NbMoCr3C2 [Cm] was studied in HSE06, where its volume equals 10.5 Å³/atom.